N3ZnZr4 (P63/mmc, No. 194) by r2SCAN meta-GGA => plasma frequency 3.18 eV, √⟨v_F²⟩ 3.53 ×10⁵ m/s, ρλ 18.2 ×10⁻¹⁶ Ω m², min. plasma freq. 2.83 eV, maximum plasma frequency 3.34 eV, product of bulk resistivity and mean free path (ρ0λ) along the optimal axis 16.3 ×10⁻¹⁶ Ω m²
FeGe3Mn2 (Cmmm, No. 65) by r2SCAN meta-GGA => plasma frequency 4.30 eV, √⟨v_F²⟩ 5.32 ×10⁵ m/s, ρλ 16.3 ×10⁻¹⁶ Ω m², min. plasma freq. 2.48 eV, maximum plasma frequency 6.17 eV, product of bulk resistivity and mean free path (ρ0λ) along the optimal axis 9.13 ×10⁻¹⁶ Ω m²
CuPt5Rh4 (P4/mmm, No. 123) by r2SCAN meta-GGA => plasma frequency 6.13 eV, √⟨v_F²⟩ 4.36 ×10⁵ m/s, ρλ 6.43 ×10⁻¹⁶ Ω m², min. plasma freq. 5.13 eV, maximum plasma frequency 6.57 eV, product of bulk resistivity and mean free path (ρ0λ) along the optimal axis 5.39 ×10⁻¹⁶ Ω m²
CCr2Ir (P63/mmc, No. 194) by r2SCAN meta-GGA => plasma frequency 3.71 eV, √⟨v_F²⟩ 3.06 ×10⁵ m/s, ρλ 12.1 ×10⁻¹⁶ Ω m², min. plasma freq. 2.59 eV, maximum plasma frequency 4.16 eV, product of bulk resistivity and mean free path (ρ0λ) along the optimal axis 10.2 ×10⁻¹⁶ Ω m²
Hf3Sc (Pmmn, No. 59) by r2SCAN meta-GGA => plasma frequency 3.23 eV, √⟨v_F²⟩ 3.65 ×10⁵ m/s, ρλ 18.5 ×10⁻¹⁶ Ω m², min. plasma freq. 3.08 eV, maximum plasma frequency 3.48 eV, product of bulk resistivity and mean free path (ρ0λ) along the optimal axis 15.7 ×10⁻¹⁶ Ω m²
Ba4Sr3 (I4/mmm, No. 139) by r2SCAN meta-GGA => plasma frequency 1.56 eV, √⟨v_F²⟩ 3.12 ×10⁵ m/s, ρλ 68.9 ×10⁻¹⁶ Ω m², min. plasma freq. 1.43 eV, maximum plasma frequency 1.80 eV, product of bulk resistivity and mean free path (ρ0λ) along the optimal axis 55.4 ×10⁻¹⁶ Ω m²
Ge3Ir4Y2Zn (P-4m2, No. 115) by r2SCAN meta-GGA => plasma frequency 3.94 eV, √⟨v_F²⟩ 4.26 ×10⁵ m/s, ρλ 14.9 ×10⁻¹⁶ Ω m², min. plasma freq. 3.25 eV, maximum plasma frequency 4.24 eV, product of bulk resistivity and mean free path (ρ0λ) along the optimal axis 13.6 ×10⁻¹⁶ Ω m²
La6RuSb2 (P-62m, No. 189) by r2SCAN+rVV10 => plasma frequency 1.75 eV, √⟨v_F²⟩ 2.19 ×10⁵ m/s, ρλ 39.1 ×10⁻¹⁶ Ω m², min. plasma freq. 1.64 eV, maximum plasma frequency 1.94 eV, product of bulk resistivity and mean free path (ρ0λ) along the optimal axis 31.5 ×10⁻¹⁶ Ω m²
Ag2Al2Ca (P4/nmm, No. 129) by r2SCAN meta-GGA => plasma frequency 5.79 eV, √⟨v_F²⟩ 7.59 ×10⁵ m/s, ρλ 11.6 ×10⁻¹⁶ Ω m², min. plasma freq. 4.38 eV, maximum plasma frequency 6.38 eV, product of bulk resistivity and mean free path (ρ0λ) along the optimal axis 9.58 ×10⁻¹⁶ Ω m²
Sc2N (P63mc) by r2SCAN meta-GGA => plasma frequency 2.28 eV, √⟨v_F²⟩ 3.00 ×10⁵ m/s, ρλ 29.1 ×10⁻¹⁶ Ω m², min. plasma freq. 0.39 eV, maximum plasma frequency 2.78 eV, product of bulk resistivity and mean free path (ρ0λ) along the optimal axis 19.6 ×10⁻¹⁶ Ω m²
GaPdPt14 (Amm2, No. 38) by r2SCAN meta-GGA => plasma frequency 4.55 eV, √⟨v_F²⟩ 2.79 ×10⁵ m/s, ρλ 7.70 ×10⁻¹⁶ Ω m², min. plasma freq. 2.63 eV, maximum plasma frequency 5.34 eV, product of bulk resistivity and mean free path (ρ0λ) along the optimal axis 5.88 ×10⁻¹⁶ Ω m²
Ba4PdPt (C2/c, No. 15) by r2SCAN+rVV10 => plasma frequency 2.19 eV, √⟨v_F²⟩ 4.00 ×10⁵ m/s, ρλ 43.0 ×10⁻¹⁶ Ω m², min. plasma freq. 1.81 eV, maximum plasma frequency 2.39 eV, product of bulk resistivity and mean free path (ρ0λ) along the optimal axis 36.9 ×10⁻¹⁶ Ω m²
MnAg4Au5 (P4/mmm) by r2SCAN meta-GGA => plasma frequency 6.23 eV, √⟨v_F²⟩ 9.53 ×10⁵ m/s, ρλ 12.6 ×10⁻¹⁶ Ω m², min. plasma freq. 5.80 eV, maximum plasma frequency 6.44 eV, product of bulk resistivity and mean free path (ρ0λ) along the optimal axis 11.8 ×10⁻¹⁶ Ω m²
Hf6PdSn2 (P-62m) by r2SCAN meta-GGA => plasma frequency 4.08 eV, √⟨v_F²⟩ 4.71 ×10⁵ m/s, ρλ 14.1 ×10⁻¹⁶ Ω m², min. plasma freq. 1.96 eV, maximum plasma frequency 6.51 eV, product of bulk resistivity and mean free path (ρ0λ) along the optimal axis 5.72 ×10⁻¹⁶ Ω m²
tetragonal InTe by r2SCAN+rVV10 => plasma frequency 0.43 eV, √⟨v_F²⟩ 3.16 ×10⁵ m/s, ρλ 892 ×10⁻¹⁶ Ω m², min. plasma freq. 0.39 eV, maximum plasma frequency 0.45 eV, product of bulk resistivity and mean free path (ρ0λ) along the optimal axis 803 ×10⁻¹⁶ Ω m²
Nb2CrRh9 (P4/mmm) by r2SCAN meta-GGA => plasma frequency 4.46 eV, √⟨v_F²⟩ 3.98 ×10⁵ m/s, ρλ 10.8 ×10⁻¹⁶ Ω m², min. plasma freq. 3.01 eV, maximum plasma frequency 5.03 eV, product of bulk resistivity and mean free path (ρ0λ) along the optimal axis 8.56 ×10⁻¹⁶ Ω m²